DFT results

KBa3AgHgSb2 (space group Pmm2), (100)-oriented surface by r²SCAN => surface energy 0.42 J/m2
CaMgSb (space group I4/mmm), -1% axial strain in the [001] direction by GGA-PBEsol => DOS near EF (about ±0.2 eV) 0.258 states/eV per atom, strain energy per atom 0.815 meV atom⁻¹, uniaxial tensile stress (negative in compression) -0.961 GPa
CuGa2AsSe2 (space group I-4m2), (116)-oriented surface, outermost layer CuGa2AsSe2, subsurface CuGa2AsSe2 by r²SCAN => surface energy 0.51 J/m2
bcc Cr(100)/cubic SiC2N4(100) by r²SCAN+rVV10 with HSE06 band edges (remark: this method failed a lab check: a barrier's change between two metals on one substrate) => electron injection barrier 2.76 eV, hole injection barrier 2.80 eV
SnSiO3 (space group P2/c) by r²SCAN => K0 44 GPa
CoNi2Si3 (space group P4/mmm) by r²SCAN => volume 10.7 Å3/atom
SrNi2Zn (space group R3m) by r²SCAN => free-carrier plasma frequency 4.26 eV, rms electron group velocity at EF 4.47 ×10⁵ m/s, electrical resistivity times electron MFP 12.7 ×10⁻¹⁶ Ω m², ħω_p,min 2.48 eV, max. plasma freq. 4.91 eV, resistivity scaling figure of merit ρλ for the best axis 9.61 ×10⁻¹⁶ Ω m²
Ca2Ir2Al3 (space group C2/m) by r²SCAN => real part of the dielectric function at 633 nm -4.1, ε″(633 nm) 10
LaNiRhSbP (space group P4/nmm) by r²SCAN => ε2^inter(3 eV) 14, ε2^inter(5 eV) 8.3
L12 TiCo3 (space group Pm-3m), +2.4% isotropic strain within the (110) plane by r²SCAN (remark: doubtful) => minimum optical phonon frequency ω_min at the Γ point (imaginary modes negative) 161.8 1/cm
Ca2Rh3IrSb4 (space group P-4m2) by r²SCAN => electron occupation of the 5p subshell per antimony atom 3.5, DOS-weighted average of E − EF over occupied Sb 5p states -4.09 eV
Mg2CoH6 (space group P63mc) by r²SCAN, from the optical spectrum => intraband plasma energy ħω_p 3.16 eV
CaSnTe2 (space group Pm) by derived from perturbation theory for the dielectric response (r²SCAN) => largest principal refractive index 4.72, average Born effective charge of Sn 6.32 e
Ag2ZnPbS2Te2 (space group Fmm2) by r²SCAN (remark: without LO-TO splitting) => ω_max(Γ) 339 1/cm
ordered SrSe0.75S0.25 (space group P4/mmm), nitrogen-for-sulfur substitution (N_S) by r²SCAN+rVV10 with HSE06 band edges => charge-state transition level (0/-1) referenced to the VBM 1.50 eV, charge-state transition level (0/-1) under the CBM 1.60 eV
La2NbRh3Be12 (space group P6/mmm) by r²SCAN => resistivity ρ at 300 K 28.8 μΩ cm
WTa3Te8 (space group P-6m2) by PET-OMAD-S (machine-learned potential) (remark: doubtful: it includes the strain energy of another functional's geometry) => E_form -0.27 eV atom⁻¹
LuPtP (space group P-6m2) by GGA-PBEsol => minimum optical phonon frequency ω_min at the Γ point (imaginary modes negative) 54.40 1/cm
ZnNi9O10 (space group P-1) by r²SCAN+U shifted to the HSE06 gap => direct absorption onset at α = 1 μm⁻¹ 4.80 eV, calculated onset–gap separation (E_onset − E_gap) 0.70 eV, direct absorption onset at α = 10 μm⁻¹ 4.99 eV, α at 589 nm (direct transitions only) 0.00 per μm, photovoltaic efficiency limit of a 0.5 μm film from direct optical transitions 0.0 %
TaSn2 (space group Fddd), at 300 K by r²SCAN => upper cut-off frequency enclosing 50% of the integrated spectral thermal conductivity κ(ω) 36 1/cm, upper cut-off frequency enclosing 90% of the integrated spectral thermal conductivity κ(ω) 132 1/cm
CaMg4SnBi2 (space group R-3m) by HSE => calculated Eg^dir 0.91 eV, calculated density 4.91 g/cm³, energy above the convex hull of competing phases -2 meV atom⁻¹
Al2CS (space group I-42d), calcium-for-aluminum substitution (Ca_Al) by r²SCAN, against HSE06's band edges => EA − EV 1.80 eV, distance of the deepest charge transition level from the closer band edge 0.73 eV, defect-related photoluminescence (PL) peak energy 1.44 eV, classical capture barrier 1.45 eV
Mg2HgZnS4 (space group I-42m) by GW (G₀W₀@r²SCAN) => calculated band gap 3.30 eV
MoSe4Br (space group P-1) by HSE => calculated band gap 1.79 eV